Q: What does r2SCAN meta-GGA give for a (001) slab of orthorhombic Ni3Sb (slab: large)?
A: The adsorption energy of F by r2SCAN is 0.02 eV.